| Compound | Space group | System | Theory | Remark | Result |
|---|---|---|---|---|---|
| Cu<sub>2</sub>LiP<sub>2</sub>Y | #164 | - | DFT (r2SCAN) | - | g(E<sub>F</sub>) 0.052 per eV per atom |
| Al<sub>8</sub>Ba<sub>16</sub>ClS<sub>39</sub>Sb<sub>7</sub>Sn | #8 | - | HSEsol | - | net magnetization 0.00 Bohr magnetons per atom |
| Rb<sub>2</sub>Te<sub>2</sub> | #189 | - | r2SCAN+rVV10 and r2SCAN | signs depend on the cell's orientation | piezoelectric matrix element d<sub>11</sub> (strain-charge form) -1.6 pC/N |
| HfSiO4 | I41/amd | F on O's site next to a vacancy of O | DFT (r2SCAN) | the host may rearrange around F_O(-1) | E<sub>b</sub> for (F<sub>O</sub>–V<sub>O</sub>)<sup>-</sup> formed from F<sub>O</sub><sup>-</sup> + V<sub>O</sub><sup>0</sup> (positive = bound) 0.26 eV; E<sub>b</sub> for (F<sub>O</sub>–V<sub>O</sub>)<sup>2-</sup> formed from F<sub>O</sub><sup>-</sup> + V<sub>O</sub><sup>-</sup> (positive = bound) 0.45 eV; E<sub>b</sub> for (F<sub>O</sub>–V<sub>O</sub>)<sup>3-</sup> formed from F<sub>O</sub><sup>-</sup> + V<sub>O</sub><sup>2-</sup> (positive = bound) 0.06 eV |